compound; space group; functional; result
NiCoCl₄; Imma, orthorhombic; r2SCAN+U; theoretical E_g 2.9 eV
LiCoO₂; Pmmn, orthorhombic; DFT-r2SCAN; net magnetization 0.0 μB/atom